DFT results

Calculations on Co₃Ge₂As (P-62m, no. 189) with r2SCAN yield a unit-cell volume of 81.96 Å³ and a number of formula units Z of 1.
With PBEsol, we obtain for Ba₄SnW₂O₁₂ (R-3m, no. 166) a unit-cell volume (hexagonal axes) of 792.9 Å³ and a number of atoms in the cell of 57.
Calculations on V₂MnSi₆ (C222, no. 21) with r2SCAN yield a unit-cell volume (18 atoms) of 217.8 Å³ and a volume per atom of 12.10 Å³.
Calculations on CoNi₅ (P2/m, no. 10) with PBEsol yield a unit-cell volume of 62.19 Å³ and a number of atoms in the cell of 6.